According to PBEsol+DMFT, CrIr<sub>3</sub> in Pm-3m has a Sommerfeld coefficient of 17.536 mJ/(mol K²).